crystal	space group	system	theory	static frequency of the softest supercell mode at 300 K from SCPH with an MLIP [cm-1]	static ω of the softest cell-doubling phonon (T = 300 K, SCPH, ML potential) [cm-1]	anharmonicity measure σ including zero-point motion at 300 K from SCPH with a machine-learned potential	F_vib(300 K, SCPH, MLIP) [meV/atom]	dynamical stabilization temperature (SCPH, machine-learned potential) [K]	lattice anharmonicity σ at 300 K (SCPH with a machine-learned force field, zero-point effects omitted)
Na5LuW4O16	C2/m, no. 12	temperature: 300	PET-MAD, anharmonic (SCPH), on a structure that the potential relaxed and DFT didn't	26	26	0.22	28.0	0.0	0.23